| Formula | Space group | Case | Method | Remark | Highest-frequency Γ mode without LO–TO splitting [cm⁻¹] |
|---|---|---|---|---|---|
| kotulskite (PdTe) | P63/mmc | +2.4% biaxial strain in the (10-10) plane | r2SCAN meta-GGA | without LO-TO splitting | 149 |
| InS₃Sb | Cmc2₁, no. 36 | - | PET-OMat-S+D3(BJ) (machine-learned potential) | without LO-TO splitting | 316 |
| BaBi₂CaI₂O₄ | Amm2, no. 38 | - | DFT (PBEsol) | without LO-TO splitting | 520 |
| gadolinium aluminum hydride (GdAlH₆) | R3̄m, no. 166 | - | PET-OMat-S (machine-learned potential) | without LO-TO splitting | 1655 |